First-principles data

intermetallic Sc$_5$Mg (space group #8) / DFT (r2SCAN) / stiffness matrix element C$_{46}$ 0.5 GPa
In3Al2As5 (space group R-3m) / DFT (r2SCAN) / electronic DOS in a window of about ±0.2 eV centered on the Fermi energy 0.489 states/eV per atom
P4/mbm Ta$_3$B$_2$ (100)/R-3m BaNiF$_6$ (11-20) interface / r²SCAN+rVV10 with HSE06 band edges (remark: this method failed a lab check: a barrier's change between two metals on one substrate) / electron Schottky barrier 0.55 eV / hole Schottky barrier 3.43 eV
P63mc CdS(0001)A on P-3m1 Ge2Sb2Te5(0001) / r²SCAN+rVV10 with HSE06 band edges / VBM of the film relative to the substrate -0.91 eV / CBM of the film relative to the substrate 0.94 eV